First-principles data

Crystal; Space group; Case; Functional; Remark; Result
MoNaSi2O6; C2/c; -; r2SCAN+U; -; mh* along [101] 2.6 m_e
ML SnSe2/Cr(100) interface; -; -; r2SCAN+rVV10; the sheet didn't stay whole; "work per unit area to rigidly separate the interface 6.709 J/m2; sheet-to-surface distance 1.574 Å; contact work function 4.213 eV; change in vacuum level upon adsorption of the 2D material 1.113 eV"
Ca3SnO(110) on hexagonal BN(0001); -; -; r2SCAN+rVV10 with HSE06 band edges; -; "VBO (Ca3SnO relative to BN) 5.48 eV; CBO (Ca3SnO relative to BN) 0.203 eV"
In2Ca3P4; Pnnm; electron carriers; HSE06 with spin–orbit coupling; -; "thermoelectric power (TEP) at 600 K with doping of 1e+18 per cubic centimetre -564 μV/K; thermoelectric power (TEP) at 600 K with doping of 1e+19 per cubic centimetre -368 μV/K; thermoelectric power (TEP) at 600 K with doping of 1e+20 per cubic centimetre -181 μV/K; thermoelectric power (TEP) at 600 K with doping of 1e+21 per cubic centimetre -42 μV/K"
Zn4CuPd3Sr2; P-4m2; -; r2SCAN meta-GGA; -; "Sr 4d projected DOS at the Fermi level (states/eV per Sr atom) 0.45; Pd 4d projected DOS at the Fermi level (states/eV per Pd atom) 0.14; Cu 3d projected DOS at the Fermi level (states/eV per Cu atom) 0.070; Zn 3d projected DOS at the Fermi level (states/eV per Zn atom) 0.007"
SrB4O7; Pmn21; (100) slab, top layer a half-occupied layer of SrO, then B; r2SCAN meta-GGA; -; γ_surf 1.44 J/m2
Ir2Te3; Pbcn; -; r2SCAN meta-GGA; -; "ħω_p 0.71 eV; rms band velocity at the Fermi level 2.75 ×10⁵ m/s; resistivity–mean free path product (ρλ) 295 ×10⁻¹⁶ Ω m²; plasma frequency along the direction where it is lowest 0.58 eV; largest intraband plasma frequency 0.89 eV; resistivity scaling figure of merit ρλ for the best axis 218 ×10⁻¹⁶ Ω m²"
Ni3ZnB; P63/mmc; -; r2SCAN meta-GGA; -; "number of electrons in occupied 3d states per Ni atom 8.9; Ni 3d-band center vs. EF (occupied states) -2.17 eV; number of electrons in occupied 3d states per Zn atom 10; Zn 3d-band center vs. EF (occupied states) -7.21 eV; number of electrons in occupied 2p states per B atom 2.7; B 2p-band center vs. EF (occupied states) -5.45 eV"
Rh3Zn7; C2/m; -; r2SCAN meta-GGA; -; "interband part of Im ε(ω) at a photon energy of 3 eV 9.5; interband part of Im ε(ω) at a photon energy of 5 eV 8.4"
Cd3Sc9O2; P-3m1; (10-11) slab; r2SCAN meta-GGA; -; γ_surf 1.30 J/m2
NpU3Cs3S8; R-3m; -; r2SCAN+rVV10; -; N(EF) 0.25 per eV per atom
AgIn2AsS2; I-4m2; -; GW (G₀W₀@HSE06); -; "Z_VBM 0.77; renormalisation factor Z at the conduction-band minimum 0.80"
SbGaTe3; P21/m; isolated sheet, 1 monolayer; HSE06+D3; -; cleavage energy 0.19 J/m2
K5AuO2Br2; Pbam; -; r2SCAN with spin–orbit coupling; -; "spin splitting of the valence band 0.00 meV; spin-splitting parameter α of the valence band 0.00 eV Å; conduction-band spin splitting 0.00 meV; conduction band spin splitting parameter αc 0.00 eV Å"
Sb4S3SeTe2; R3m; +5.4% shear strain between [11-20] and [1-100]; rVV10; -; "E(ε) − E(0) 6.259 meV atom⁻¹; shear stress 1.279 GPa"
SrMn2(PO4)2; R-3; -; r2SCAN+U; -; "energy above the convex hull 36 meV atom⁻¹; mass density 4.21 g/cm³"